Simulation summary

When NpCuBaSe3 (P2_1/m) is calculated with r2SCAN+rVV10, the DOS-weighted average of E − E_VBM over occupied Np 5f states is -0.68 eV, the occupation n_4p per Se atom is 4.9 and the DOS-weighted average of E − E_VBM over occupied Se 4p states is -3.44 eV.